Computed values

formula	symmetry	case	method	result
Ca2VO4Cl	#57	300 K	r²SCAN	κ_L along a 1.6 W/m-K; b-direction phonon thermal conductivity k_ph 2.8 W/m-K; κ_L,c 1.8 W/m-K
In2SnTe	I-42d	(110) surface	r²SCAN	E_vac − E_VBM 4.7 eV